Calculations on CoFe4La3O15Sr2 [R3m, #160] with r2SCAN+U yield a first-neighbor distance r(Fe–O) of 1.89 Å, a first-neighbor distance r(Co–O) of 1.90 Å, a first-neighbor distance r(La–O) of 2.60 Å and a first-neighbor distance r(Sr–O) of 2.65 Å.

With r²SCAN, we obtain for N4Pu3Y [Cmmm, #65] a first-neighbor distance r(Y–N) of 2.46 Å and a first-neighbor distance r(Pu–N) of 2.47 Å.

With r²SCAN, we obtain for Li3La2CeS6 [C2/m] a first-neighbor distance r(Li–S) of 2.76 Å, a first-neighbor distance r(Ce–S) of 2.85 Å and a first-neighbor distance r(La–S) of 2.88 Å.

With r²SCAN, we obtain for GeTiY [I4/mmm, #139] a first-neighbor distance r(Ti–Ge) of 2.77 Å and a first-neighbor distance r(Y–Ge) of 2.98 Å.